* IrSbTe (Pca21): BEEF-vdW unit cell volume (Z = 4) 276.9 Å³
* HgGa$_4$P$_4$Se (R3m): PET-MAD-S 1.6 (machine-learned potential) unit cell volume (hexagonal axes, Z = 3) 650.2 Å³
* BaNiS$_2$ (P4/nmm): PET-OMat-S (machine-learned potential) unit cell volume 175.9 Å³, number of atoms in the cell 8
* Nb (Im-3m): revPBE unit cell volume 36.68 Å³, number of atoms in the cell 2, volume per atom 18.34 Å³
* C$_8$H$_6$CrO$_4$ (P$\bar{1}$): r²SCAN+rVV10 unit cell volume 414.2 Å³, number of formula units Z 2
* CrW$_2$CN$_2$ (Amm2): DFT (LDA) unit cell volume 111.8 Å³, number of formula units Z 2, volume per atom 9.320 Å³
* Sr5MgS6 (C2/m): PET-OMat-S (machine-learned potential) unit cell volume (24 atoms) 629.3 Å³
* Rh6PdCu (C2/m): MACE-MPA-0 (machine-learned potential) unit cell volume 224.2 Å³, number of atoms in the cell 16
* scheelite-type SrMoO4 (I41/a): DFT-HSE06 unit cell volume 354.2 Å³, number of formula units Z 4
* CsInTe$_2$ (C2/c): DFT-PBE unit cell volume 761.1 Å³, number of atoms in the cell 16, volume per atom 47.57 Å³
* Hf$_2$PtNi$_3$Al$_2$ (P3m1): DFT-r2SCAN unit cell volume 119.1 Å³, number of atoms in the cell 8, volume per atom 14.89 Å³
* Y3HfZn4 (P4/mmm): DFT-r2SCAN unit cell volume 169.8 Å³, number of formula units Z 1
* Sr2NbIrO6 (Fm-3m): DFT-PBEsol unit cell volume 500.2 Å³, number of formula units Z 4
* MgZn$_5$GeO$_8$ (Immm): r²SCAN+D3(BJ)-ATM unit cell volume 302.4 Å³, number of formula units Z 2, volume per atom 10.08 Å³
* rock-salt SnP: PW91 unit cell volume 174.5 Å³, number of formula units Z 4
* Rh2IrPt6 (P-1): DFT-r2SCAN unit cell volume 134.0 Å³, number of atoms in the cell 9
* In3GaSeS3 (Pm): DFT-r2SCAN unit cell volume 197.8 Å³, number of atoms in the cell 8
* CsK$_2$Sb (Fm$\bar{3}$m): DFT-PBEsol unit cell volume 622.1 Å³, number of formula units Z 4
* Ba$_2$Rh$_2$Al (R$\bar{3}$m): DFT-PBEsol unit cell volume (hexagonal axes) 468.6 Å³, number of atoms in the cell 15
* Sr$_3$CaAg$_8$ (Cm): DFT (LDA) unit cell volume 550.5 Å³, number of formula units Z 2, volume per atom 22.94 Å³
* Hf$_2$TiSi$_2$ (P4/mbm): DFT-r2SCAN unit cell volume 171.7 Å³, number of formula units Z 2
* AgGeSiAs$_3$ (P1): DFT-r2SCAN unit cell volume (6 atoms) 138.6 Å³
* Ba$_6$ZrSe$_5$O$_3$ (Fmm2): DFT-r2SCAN unit cell volume 1829 Å³, number of formula units Z 4
* WMo$_3$S$_6$Se$_2$ (Cm): GFN1-xTB (tight binding) (remark: doubtful: it relaxed to a cell whose proportions differ from the given one's by over 8%) unit cell volume 433.3 Å³, number of formula units Z 2
* LiBiSe$_3$ (R$\bar{3}$c): DFT-PBEsol unit cell volume (hexagonal axes, 30 atoms) 744.9 Å³
* Pt$_2$Ni$_3$Pb$_4$ (P3m1): HSEsol unit cell volume 163.9 Å³, number of atoms in the cell 9
* SnV$_3$O$_8$ (P1): r²SCAN+U unit cell volume (Z = 1) 124.2 Å³
* Cs2AgBiCl6 double perovskite (Fm-3m): MACE-MPA-0 (machine-learned potential) unit cell volume (Z = 4) 1333 Å³
* Mn$_2$Fe$_3$GeSi$_2$ (Cmcm): DFT-r2SCAN unit cell volume 393.6 Å³, number of formula units Z 4
* LaCuSO (R3m): DFT-r2SCAN unit cell volume (hexagonal axes) 271.6 Å³, number of atoms in the cell 12
* Sc$_3$C$_2$F (P$\bar{3}$m1): WC unit cell volume 77.06 Å³, number of formula units Z 1
* BiIn$_2$GaO$_6$ (R3): PET-MAD-S 1.6 (machine-learned potential) unit cell volume (hexagonal axes, Z = 3) 375.9 Å³